Computed values

compound	space group	method	result
C14 TiCr2	-	MS2	unit cell volume (12 atoms) 158.0 Å³
Y2CoGe3	Cm	r²SCAN+rVV10	unit cell volume (Z = 2) 226.9 Å³
Ag1 Al1	P4/nmm	PET-OMAD-S (machine-learned potential)	unit cell volume (Z = 2) 64.80 Å³; volume per atom 16.20 Å³
Au1 Ca4 Sb3	C2/m	r²SCAN	cell volume V 519.8 Å³; number of atoms in the cell 16
As2 K1 Rb1 Zn2	P-3m1	PBEsol	unit-cell volume 159.8 Å³; number of atoms in the cell 6
Cs2MgI2Cl2	I4/mmm	PBEsol	unit-cell volume (14 atoms) 501.6 Å³
Fe1 P2 Rh1 Sr1	I-4m2	optPBE-vdW	volume of the unit cell (10 atoms) 179.2 Å³; volume per atom 17.92 Å³
O8 Sn1 Ti1 Zr2	Pmma	PBEsol	cell volume (24 atoms) 288.6 Å³
BaPt	P-6m2	PBE	cell volume (2 atoms) 66.10 Å³; volume per atom 33.05 Å³
C1 Cr1 Mo1 N1	R3m	PBE	unit-cell volume (hexagonal axes) 116.1 Å³; number of atoms in the cell 12
Hf1 Pt1 Zn2	Fm-3m	LDA	conventional cell volume (16 atoms) 232.5 Å³; volume per atom 14.53 Å³
RuCoNi2	Cm	PBEsol	volume of the unit cell 90.27 Å³; number of formula units Z 2; volume per atom 11.28 Å³
alpha-TeO2	-	PET-OMat-S (machine-learned potential)	volume of the conventional unit cell (12 atoms) 189.0 Å³
Al1 As1 Ga1 Sb1	P3m1	SCAN	unit cell volume (4 atoms) 104.2 Å³
orthorhombic Ag2SO4	-	PBE+D3	volume of the unit cell 778.4 Å³; number of atoms in the cell 56
AlB4N4P	R3m	BEEF-vdW	volume of the conventional unit cell (hexagonal axes) 241.3 Å³; number of formula units Z 3; volume per atom 8.045 Å³